LAK predicts that spinel ZnCr2S4 (Fd-3m) has a conventional cell volume (56 atoms) of 1041 Å³.